Within PET-OMat-S (machine-learned potential), orthorhombic VCa<sub>3</sub>O<sub>4</sub> (space group Cmmm, orthorhombic) (remark: not the ground state) is found to have a volume of the unit cell of 210.5 Å³, a number of atoms in the cell of 16 and a volume per atom of 13.15 Å³. rhombohedral SnSiGe<sub>2</sub> (space group R-3m, rhombohedral) was studied in PBE, where its conventional cell volume (hexagonal axes) equals 620.7 Å³ and its number of formula units Z equals 6. hexagonal boron nitride (BN) (space group P6<sub>3</sub>/mmc, hexagonal) was studied in GFN1-xTB (tight binding), where its cell volume V (Z = 2) equals 36.73 Å³ and its volume per atom equals 9.183 Å³. Heusler Ni2MnSn (space group Fm-3m) was studied in vdW-DF3-opt2, where its unit cell volume equals 216.6 Å³ and its number of atoms in the cell equals 16. tetragonal Ag<sub>7</sub>W (space group I4/mmm, tetragonal) was studied in PET-OMat-S (machine-learned potential), where its cell volume (16 atoms) equals 280.8 Å³. Within HSEsol, tetragonal PdK<sub>2</sub>Br<sub>5</sub> (space group P4/mmm, tetragonal) is found to have a unit-cell volume of 265.5 Å³ and a number of atoms in the cell of 8. rock-salt AgCl (space group Fm-3m) was studied in PBEsol+D3(BJ), where its unit cell volume equals 157.4 Å³ and its number of formula units Z equals 4. orthorhombic TaBiSe<sub>4</sub> (space group Cmmm, orthorhombic) was studied in AM05, where its volume of the unit cell (Z = 2) equals 338.1 Å³. Within PET-OMat-S+D3(BJ) (machine-learned potential), triclinic InYGeSiO<sub>7</sub> (space group P1, triclinic) is found to have a unit cell volume of 144.1 Å³ and a number of atoms in the cell of 11. Within r2SCAN, hexagonal MoBa<sub>3</sub>N<sub>3</sub> (space group P6<sub>3</sub>/m, hexagonal) is found to have a unit cell volume (14 atoms) of 344.0 Å³. trigonal Zn<sub>5</sub>PbS<sub>6</sub> (space group P3m1, trigonal) was studied in PBEsol, where its cell volume (12 atoms) equals 252.5 Å³ and its volume per atom equals 21.04 Å³. Mo3Co (space group Pm-3n) was studied in PBEsol, where its unit-cell volume equals 112.5 Å³ and its number of formula units Z equals 2. Within PBEsol, tetragonal CaAgSbO<sub>4</sub> (space group I-4, tetragonal) is found to have a conventional cell volume of 269.1 Å³, a number of atoms in the cell of 14 and a volume per atom of 19.22 Å³. Within r2SCAN+D4, Mg3ZnSi2O8 (space group Cm) is found to have a cell volume V of 242.8 Å³ and a number of formula units Z of 2. Within PET-OMat-S (machine-learned potential), monoclinic Mn<sub>2</sub>CaAs<sub>2</sub> (space group P2<sub>1</sub>/m, monoclinic) is found to have a cell volume (10 atoms) of 183.7 Å³. tetragonal ZnBa<sub>3</sub>ON<sub>2</sub> (space group P4/mmm, tetragonal) was studied in HSE06, where its volume of the conventional unit cell equals 154.3 Å³ and its number of atoms in the cell equals 7.